DFT results

Formula & Space group & System & Theory & Remark & Result \\
\hline
C$_{2}$H$_{8}$NNaO$_{6}$P$_{2}$ & P$\bar{1}$, triclinic & n-type carriers & r2SCAN + SOC & - & Seebeck coefficient at room temperature and a carrier concentration of 1e+18 cm⁻³ -465 μV K⁻¹; Seebeck coefficient at room temperature and a carrier concentration of 1e+19 cm⁻³ -270 μV K⁻¹; Seebeck coefficient at room temperature and a carrier concentration of 1e+20 cm⁻³ -102 μV K⁻¹ \\
ordered CdTe$_{0.75}$Se$_{0.25}$ & P$\bar{4}$3m, cubic & p-type carriers & r2SCAN + SOC & The undoped crystal's own electrons and holes change the coefficient by 10 μV/K or more up to 10¹⁸ per cm³ at 900 K, and the second set's often at heavier doping and lower temperature too. Those values hang on the gap, and on giving electrons and holes the same relaxation time. r2SCAN usually makes a gap too narrow. HSE06 gives these bands a gap of 1.17 eV & Seebeck coefficient at room temperature and a carrier concentration of 1e+18 cm⁻³ 478 μV K⁻¹; Seebeck coefficient at room temperature and a carrier concentration of 1e+19 cm⁻³ 284 μV K⁻¹; Seebeck coefficient at room temperature and a carrier concentration of 1e+20 cm⁻³ 115 μV K⁻¹; Seebeck coefficient at room temperature and a carrier concentration of 1e+21 cm⁻³ 35 μV K⁻¹ \\
LiErS$_{2}$ & R$\bar{3}$m, rhombohedral & n-type carriers & HSE06 hybrid DFT & - & Seebeck coefficient at room temperature and a carrier concentration of 1e+18 cm⁻³ -509 μV K⁻¹; Seebeck coefficient at room temperature and a carrier concentration of 1e+19 cm⁻³ -313 μV K⁻¹; Seebeck coefficient at room temperature and a carrier concentration of 1e+20 cm⁻³ -135 μV K⁻¹; Seebeck coefficient at room temperature and a carrier concentration of 1e+21 cm⁻³ -35 μV K⁻¹ \\
ZrCoP & Pnma, orthorhombic & n-type carriers & r2SCAN + SOC & The undoped crystal's own electrons and holes change the coefficient by 10 μV/K or more up to 10²⁰ per cm³ at 300 K, up to 10²¹ at 600 K and up to 10²¹ at 900 K, and the second set's often at heavier doping and lower temperature too. Those values hang on the overlap, and on giving electrons and holes the same relaxation time. r2SCAN can close a real gap. HSE06 gives these bands no gap & Seebeck coefficient at room temperature and a carrier concentration of 1e+18 cm⁻³ -18 μV K⁻¹; Seebeck coefficient at room temperature and a carrier concentration of 1e+19 cm⁻³ -19 μV K⁻¹; Seebeck coefficient at room temperature and a carrier concentration of 1e+20 cm⁻³ -25 μV K⁻¹; Seebeck coefficient at room temperature and a carrier concentration of 1e+21 cm⁻³ -30 μV K⁻¹ \\
AgSb(SO$_{4}$)$_{2}$ & R$\bar{3}$, rhombohedral & p-type carriers & HSE06 + SOC & - & Seebeck coefficient at room temperature and a carrier concentration of 1e+18 cm⁻³ 801 μV K⁻¹; Seebeck coefficient at room temperature and a carrier concentration of 1e+19 cm⁻³ 603 μV K⁻¹; Seebeck coefficient at room temperature and a carrier concentration of 1e+20 cm⁻³ 404 μV K⁻¹; Seebeck coefficient at room temperature and a carrier concentration of 1e+21 cm⁻³ 204 μV K⁻¹ \\
Th$_{2}$O(PO$_{4}$)$_{2}$ & Cmce, orthorhombic & n-type carriers & r2SCAN + SOC & The electrons are so heavy that they may hop rather than move in bands, which the calculation assumes & Seebeck coefficient at room temperature and a carrier concentration of 1e+18 cm⁻³ -692 μV K⁻¹; Seebeck coefficient at room temperature and a carrier concentration of 1e+19 cm⁻³ -496 μV K⁻¹; Seebeck coefficient at room temperature and a carrier concentration of 1e+20 cm⁻³ -309 μV K⁻¹; Seebeck coefficient at room temperature and a carrier concentration of 1e+21 cm⁻³ -154 μV K⁻¹ \\
Mg$_{5}$CdS$_{6}$ & C2/m, monoclinic & p-type carriers & HSE06 + SOC & - & Seebeck coefficient at room temperature and a carrier concentration of 1e+18 cm⁻³ 472 μV K⁻¹; Seebeck coefficient at room temperature and a carrier concentration of 1e+19 cm⁻³ 279 μV K⁻¹; Seebeck coefficient at room temperature and a carrier concentration of 1e+20 cm⁻³ 122 μV K⁻¹; Seebeck coefficient at room temperature and a carrier concentration of 1e+21 cm⁻³ 95 μV K⁻¹ \\
Ca$_{2}$PdF$_{6}$ & Cmce, orthorhombic & n-type carriers & HSE06 + SOC & The electrons are so heavy that they may hop rather than move in bands, which the calculation assumes & Seebeck coefficient at room temperature and a carrier concentration of 1e+18 cm⁻³ -830 μV K⁻¹; Seebeck coefficient at room temperature and a carrier concentration of 1e+19 cm⁻³ -632 μV K⁻¹; Seebeck coefficient at room temperature and a carrier concentration of 1e+20 cm⁻³ -433 μV K⁻¹; Seebeck coefficient at room temperature and a carrier concentration of 1e+21 cm⁻³ -232 μV K⁻¹ \\
BaSb$_{2}$F$_{12}$ & P$\bar{1}$, triclinic & n-type carriers & r2SCAN + SOC & - & Seebeck coefficient at room temperature and a carrier concentration of 1e+18 cm⁻³ -464 μV K⁻¹; Seebeck coefficient at room temperature and a carrier concentration of 1e+19 cm⁻³ -269 μV K⁻¹; Seebeck coefficient at room temperature and a carrier concentration of 1e+20 cm⁻³ -103 μV K⁻¹ \\
WO2Cl2 & Pmc21 & electrons & HSE06 + SOC & - & Seebeck coefficient at room temperature and a carrier concentration of 1e+18 cm⁻³ -527 μV K⁻¹; Seebeck coefficient at room temperature and a carrier concentration of 1e+19 cm⁻³ -329 μV K⁻¹; Seebeck coefficient at room temperature and a carrier concentration of 1e+20 cm⁻³ -136 μV K⁻¹; Seebeck coefficient at room temperature and a carrier concentration of 1e+21 cm⁻³ -18 μV K⁻¹ \\
RbScS$_{2}$ & R$\bar{3}$m, rhombohedral & n-type carriers & HSE06 + SOC & - & Seebeck coefficient at room temperature and a carrier concentration of 1e+18 cm⁻³ -554 μV K⁻¹; Seebeck coefficient at room temperature and a carrier concentration of 1e+19 cm⁻³ -357 μV K⁻¹; Seebeck coefficient at room temperature and a carrier concentration of 1e+20 cm⁻³ -172 μV K⁻¹; Seebeck coefficient at room temperature and a carrier concentration of 1e+21 cm⁻³ -50 μV K⁻¹ \\
Cs$_{2}$PdSb$_{2}$ & Cmcm, orthorhombic & p-type carriers & r2SCAN + SOC & The undoped crystal's own electrons and holes change the coefficient by 10 μV/K or more up to 10¹⁹ per cm³ at 900 K, and the second set's often at heavier doping and lower temperature too. Those values, of which some even have their sign reversed, hang on the gap, and on giving electrons and holes the same relaxation time. HSE06 gives these bands a gap of 1.23 eV & Seebeck coefficient at room temperature and a carrier concentration of 1e+18 cm⁻³ 645 μV K⁻¹; Seebeck coefficient at room temperature and a carrier concentration of 1e+19 cm⁻³ 448 μV K⁻¹; Seebeck coefficient at room temperature and a carrier concentration of 1e+20 cm⁻³ 255 μV K⁻¹; Seebeck coefficient at room temperature and a carrier concentration of 1e+21 cm⁻³ 92 μV K⁻¹ \\
pyrargyrite (Ag$_{3}$SbS$_{3}$) & - & n-type carriers & HSE06 + SOC & - & Seebeck coefficient at room temperature and a carrier concentration of 1e+18 cm⁻³ -484 μV K⁻¹; Seebeck coefficient at room temperature and a carrier concentration of 1e+19 cm⁻³ -289 μV K⁻¹; Seebeck coefficient at room temperature and a carrier concentration of 1e+20 cm⁻³ -122 μV K⁻¹; Seebeck coefficient at room temperature and a carrier concentration of 1e+21 cm⁻³ -38 μV K⁻¹ \\
fresnoite (Ba$_{2}$TiSi$_{2}$O$_{8}$) & - & n-type carriers & HSE06 + SOC & - & Seebeck coefficient at room temperature and a carrier concentration of 1e+18 cm⁻³ -690 μV K⁻¹; Seebeck coefficient at room temperature and a carrier concentration of 1e+19 cm⁻³ -492 μV K⁻¹; Seebeck coefficient at room temperature and a carrier concentration of 1e+20 cm⁻³ -294 μV K⁻¹; Seebeck coefficient at room temperature and a carrier concentration of 1e+21 cm⁻³ -99 μV K⁻¹ \\
C$_{5}$H$_{7}$O$_{2}$Tl & Iba2, orthorhombic & p-type carriers & r2SCAN + SOC & The holes are so heavy that they may hop rather than move in bands, which the calculation assumes & Seebeck coefficient at room temperature and a carrier concentration of 1e+18 cm⁻³ 766 μV K⁻¹; Seebeck coefficient at room temperature and a carrier concentration of 1e+19 cm⁻³ 568 μV K⁻¹; Seebeck coefficient at room temperature and a carrier concentration of 1e+20 cm⁻³ 369 μV K⁻¹; Seebeck coefficient at room temperature and a carrier concentration of 1e+21 cm⁻³ 172 μV K⁻¹ \\
Zn(N$_{3}$)$_{2}$ & P2$_{1}$/c, monoclinic & p-type carriers & r2SCAN + SOC & - & Seebeck coefficient at room temperature and a carrier concentration of 1e+18 cm⁻³ 695 μV K⁻¹; Seebeck coefficient at room temperature and a carrier concentration of 1e+19 cm⁻³ 497 μV K⁻¹; Seebeck coefficient at room temperature and a carrier concentration of 1e+20 cm⁻³ 298 μV K⁻¹; Seebeck coefficient at room temperature and a carrier concentration of 1e+21 cm⁻³ 100 μV K⁻¹ \\
Li3TbBi2 & P-3m1 & electrons & HSE06 hybrid DFT & - & Seebeck coefficient at room temperature and a carrier concentration of 1e+18 cm⁻³ 1 μV K⁻¹; Seebeck coefficient at room temperature and a carrier concentration of 1e+19 cm⁻³ -116 μV K⁻¹; Seebeck coefficient at room temperature and a carrier concentration of 1e+20 cm⁻³ -119 μV K⁻¹; Seebeck coefficient at room temperature and a carrier concentration of 1e+21 cm⁻³ -47 μV K⁻¹ \\
RbCdBr$_{3}$ & Pnma, orthorhombic & p-type carriers & r2SCAN + SOC & - & Seebeck coefficient at room temperature and a carrier concentration of 1e+18 cm⁻³ 703 μV K⁻¹; Seebeck coefficient at room temperature and a carrier concentration of 1e+19 cm⁻³ 505 μV K⁻¹; Seebeck coefficient at room temperature and a carrier concentration of 1e+20 cm⁻³ 310 μV K⁻¹; Seebeck coefficient at room temperature and a carrier concentration of 1e+21 cm⁻³ 131 μV K⁻¹ \\
hexagonal tungsten bronze-type AlF$_{3}$ & - & p-type carriers & HSE06 + SOC & - & Seebeck coefficient at room temperature and a carrier concentration of 1e+18 cm⁻³ 728 μV K⁻¹; Seebeck coefficient at room temperature and a carrier concentration of 1e+19 cm⁻³ 530 μV K⁻¹; Seebeck coefficient at room temperature and a carrier concentration of 1e+20 cm⁻³ 336 μV K⁻¹; Seebeck coefficient at room temperature and a carrier concentration of 1e+21 cm⁻³ 162 μV K⁻¹ \\
Ca3Lu4O9 & R3 & electrons & r2SCAN + SOC & - & Seebeck coefficient at room temperature and a carrier concentration of 1e+18 cm⁻³ -386 μV K⁻¹; Seebeck coefficient at room temperature and a carrier concentration of 1e+19 cm⁻³ -198 μV K⁻¹; Seebeck coefficient at room temperature and a carrier concentration of 1e+20 cm⁻³ -61 μV K⁻¹ \\
ThReB$_{4}$ & Cmmm, orthorhombic & n-type carriers & HSE06 + SOC & - & Seebeck coefficient at room temperature and a carrier concentration of 1e+18 cm⁻³ -4 μV K⁻¹; Seebeck coefficient at room temperature and a carrier concentration of 1e+19 cm⁻³ -4 μV K⁻¹; Seebeck coefficient at room temperature and a carrier concentration of 1e+20 cm⁻³ -4 μV K⁻¹; Seebeck coefficient at room temperature and a carrier concentration of 1e+21 cm⁻³ -4 μV K⁻¹ \\
cation-ordered wurtzite Zn$_{3}$WN$_{4}$ & - & n-type carriers & HSE06 + SOC & - & Seebeck coefficient at room temperature and a carrier concentration of 1e+18 cm⁻³ -612 μV K⁻¹; Seebeck coefficient at room temperature and a carrier concentration of 1e+19 cm⁻³ -418 μV K⁻¹; Seebeck coefficient at room temperature and a carrier concentration of 1e+20 cm⁻³ -244 μV K⁻¹; Seebeck coefficient at room temperature and a carrier concentration of 1e+21 cm⁻³ -110 μV K⁻¹ \\
C$_{10}$H$_{16}$O$_{10}$Zn & P$\bar{1}$, triclinic & p-type carriers & HSE06 + SOC & The holes are so heavy that they may hop rather than move in bands, which the calculation assumes & Seebeck coefficient at room temperature and a carrier concentration of 1e+18 cm⁻³ 676 μV K⁻¹; Seebeck coefficient at room temperature and a carrier concentration of 1e+19 cm⁻³ 477 μV K⁻¹; Seebeck coefficient at room temperature and a carrier concentration of 1e+20 cm⁻³ 280 μV K⁻¹; Seebeck coefficient at room temperature and a carrier concentration of 1e+21 cm⁻³ 91 μV K⁻¹ \\
SrHfGeO$_{5}$ & C2/c, monoclinic & n-type carriers & r2SCAN + SOC & - & Seebeck coefficient at room temperature and a carrier concentration of 1e+18 cm⁻³ -392 μV K⁻¹; Seebeck coefficient at room temperature and a carrier concentration of 1e+19 cm⁻³ -202 μV K⁻¹; Seebeck coefficient at room temperature and a carrier concentration of 1e+20 cm⁻³ -64 μV K⁻¹ \\